| Crystal | Symmetry | System | Method | Mean isomer shift δ with respect to metallic iridium [mm/s] |
|---|---|---|---|---|
| monoclinic Ba₄YIr₃O₁₂ | #12 | 193Ir Mössbauer parameters | DFT-r2SCAN | -0.53 |
| La2Ir5Ga2 | R-3m | 193Ir Mössbauer spectrum | DFT-r2SCAN | 0.40 |
| orthorhombic Ba₆Ir₅O₁₆ | #64 | 193Ir Mössbauer parameters | DFT-r2SCAN | -0.91 |
| Ca2FeIr3Ga4 | P-4m2 | 193Ir Mössbauer spectrum | DFT-r2SCAN | 0.88 |